LiCdBO3 (P-6), electrons by HSE06 with spin–orbit coupling => Seebeck coefficient at 600 K (doping 1e+18 per cm³) -492 μV/K, Seebeck coefficient at 600 K (doping 1e+19 per cm³) -297 μV/K, Seebeck coefficient at 600 K (doping 1e+20 per cm³) -123 μV/K
tetragonal BMg3N3 (P4/mmm), electrons by r2SCAN with spin–orbit coupling (remark: The undoped crystal's own electrons and holes change the coefficient by 10 μV/K or more up to 10¹⁸ per cm³ at 600 K and up to 10¹⁹ at 900 K, and the second set's often at heavier doping and lower temperature too. Those values hang on the gap, and on giving electrons and holes the same relaxation time. r2SCAN usually makes a gap too narrow. HSE06 gives these bands a gap of 1.26 eV) => Seebeck coefficient at 600 K (doping 1e+18 per cm³) -422 μV/K, Seebeck coefficient at 600 K (doping 1e+19 per cm³) -250 μV/K, Seebeck coefficient at 600 K (doping 1e+20 per cm³) -95 μV/K